r2SCAN+rVV10 run on La5Te7 [C2/m, no. 12] finished: density of states at the Fermi energy = 0.17 per eV per atom